DFT results

r²SCAN+rVV10 predicts that ScMg2O3 [Immm, orthorhombic] has a DFT (r2SCAN+rVV10) work of adhesion to the magnesium (0001) surface of 1.44 J/m2, a Mg(0001) interface energy σ_int from r2SCAN+rVV10 of -0.16 J/m2 and an adhesion-to-cohesion ratio for contact with magnesium (0001) at the r²SCAN-rVV10 level of 1.02.